At the DFT-LDA level, hexagonal Bi₂CaPt [P6̄m2] shows a unit cell volume (Z = 1) of 108.8 Å³ and a volume per atom of 27.20 Å³.

According to HSE06 hybrid DFT, orthorhombic B₂C₂LiNa [Pmm2] has a volume of the unit cell (6 atoms) of 52.05 Å³ and a volume per atom of 8.675 Å³.

According to r2SCAN meta-GGA, orthorhombic B₂LaNi₅ [Immm] has a cell volume (16 atoms) of 186.7 Å³ and a volume per atom of 11.67 Å³.

At the r2SCAN+D3(BJ)-ATM level, monoclinic strontium metaniobate [C2/m] shows a volume of the unit cell (Z = 2) of 262.8 Å³.

At the r2SCAN meta-GGA level, cubic AgTa [Pm3̄m] shows a volume of the unit cell (2 atoms) of 35.24 Å³ and a volume per atom of 17.62 Å³.

According to PET-MAD-S 1.6 (machine-learned potential), Mg6AlSn [Amm2] has a unit cell volume of 347.0 Å³ and a number of atoms in the cell of 16.

According to DFT (PBE), monoclinic AsIn₂P [Cm] has a unit-cell volume of 447.9 Å³, a number of formula units Z of 4 and a volume per atom of 28.00 Å³.

According to DFT (PBE), In2SbAs [I-42d] has a cell volume V of 413.7 Å³, a number of formula units Z of 4 and a volume per atom of 25.86 Å³.

At the MACE-MPA-0 (machine-learned potential) level, Ruddlesden-Popper barium orthoplumbate [I4/mmm] shows a unit cell volume (14 atoms) of 258.2 Å³.

According to r2SCAN meta-GGA, monoclinic Mg₃₁O₆₄Pd₂Zr₁₅ [Pm] has a unit cell volume (Z = 1) of 1440 Å³.

At the PBEsol+D3(BJ) level, cubic ZnIn2S4 [Fd-3m] shows a unit cell volume of 1149 Å³ and a number of atoms in the cell of 56.

According to DFT (PBEsol), ZrTiPd2Cu2Al2 [P-4m2] has a unit-cell volume of 118.7 Å³ and a number of formula units Z of 1.

According to r2SCAN meta-GGA, chalcopyrite silver aluminium telluride has a unit cell volume (16 atoms) of 489.9 Å³ and a volume per atom of 30.62 Å³.

At the HSE06 hybrid DFT level, monoclinic Cu₂Se₂SnTe₂Zn [C2] shows a cell volume V of 419.2 Å³ and a number of atoms in the cell of 16.

At the EAM (force field) level, orthorhombic Ag₅Cu [Pmmm] shows a cell volume (Z = 1) of 98.39 Å³.

At the r2SCAN meta-GGA level, La5Sn2Ge2 [Cmce] shows a unit cell volume (Z = 4) of 1132 Å³.

At the r2SCAN meta-GGA level, monoclinic FO₄ReSr [C2/m] shows a cell volume V (28 atoms) of 550.2 Å³.

According to DFT-LDA, tetragonal Co₂CuTi₃ [P4/mmm] has a volume of the conventional unit cell of 75.97 Å³ and a number of atoms in the cell of 6.

According to DFT (PBEsol), orthorhombic BeCd₂PbSe₄ [Pmm2] has a conventional cell volume (8 atoms) of 211.4 Å³ and a volume per atom of 26.43 Å³.

According to r2SCAN+rVV10, monoclinic Cl₅HgRbSr [C2/c] has a cell volume of 1052 Å³ and a number of atoms in the cell of 32.

At the r2SCAN meta-GGA level, trigonal sodium chromium disulfide [P3̄m1] shows a unit cell volume (Z = 1) of 71.93 Å³.

According to LAK, tetragonal C₂CrMoNbV [P4mm] has a unit cell volume (6 atoms) of 71.44 Å³.

According to r2SCAN+rVV10, triclinic F₇PbSb [P1̄] has a unit cell volume (Z = 2) of 243.1 Å³.

At the PET-MAD-S 1.6 (machine-learned potential) level, trigonal As₂Ga₆PSb₃ [P3m1] shows a unit cell volume (12 atoms) of 304.5 Å³.

According to r2SCAN meta-GGA, cubic ordered Si₀.₅Sn₀.₅ [F4̄3m] has a conventional cell volume of 217.9 Å³ and a number of atoms in the cell of 8.

At the HSE06 hybrid DFT level, cubic silicon ditelluride [Fd3̄m] shows a volume of the unit cell of 1290 Å³ and a number of atoms in the cell of 48.

According to r2SCAN meta-GGA, trigonal Ba₂Ge₄Th₃ [P3̄m1] has a unit cell volume (Z = 1) of 317.5 Å³.

At the HSE06 hybrid DFT level, Ni2CoGa [F-43m] shows a unit-cell volume of 187.2 Å³ and a number of formula units Z of 4.

At the r2SCAN meta-GGA level, orthorhombic Ir₅Pd₃Th₄ [Pmmm] shows a cell volume V of 242.9 Å³ and a number of atoms in the cell of 12.

At the r2SCAN meta-GGA level, tetragonal In₂IrPdSr [P4/nmm] shows a conventional cell volume of 229.3 Å³ and a number of formula units Z of 2.

According to r2SCAN+rVV10, hexagonal tin(II) telluride [P6₃mc] has a volume of the unit cell (4 atoms) of 160.6 Å³.

At the r2SCAN meta-GGA level, hexagonal GeMnTi [P6̄2m] shows a volume of the conventional unit cell (9 atoms) of 137.3 Å³.